Simulation summary

PBE linear response, mean field gives ZnRh2Co (space group Fm-3m) (transition: Curie) a mean-field Curie temperature by linear response of 979 K.